First-principles data

Cs<sub>3</sub>RhF<sub>6</sub> [#12] was studied in PBEsol, where its unit cell volume (Z = 2) equals 418.5 Å³.

Within HSE06, LiCu<sub>3</sub> [#221] is found to have a cell volume (Z = 1) of 48.73 Å³.

Within r²SCAN, Ca2Hf3O8 [C2/m] is found to have a cell volume V (26 atoms) of 366.1 Å³.

VAg<sub>6</sub>In [#123] was studied in PBEsol (remark: not the ground state), where its unit-cell volume (8 atoms) equals 136.7 Å³ and its volume per atom equals 17.09 Å³.

TiWN<sub>2</sub> [#141] was studied in PBEsol, where its volume of the conventional unit cell (16 atoms) equals 153.8 Å³ and its volume per atom equals 9.611 Å³.

Within r²SCAN, Pd<sub>9</sub>Al<sub>2</sub>Cd [#164] is found to have a conventional cell volume (12 atoms) of 179.8 Å³.

MgNi<sub>2</sub>Sn [#225] was studied in PBE, where its cell volume equals 236.2 Å³ and its number of atoms in the cell equals 16.

Pb<sub>5</sub>Ge<sub>7</sub> [#143] was studied in PET-OMAD-S (machine-learned potential), where its cell volume (Z = 1) equals 360.0 Å³.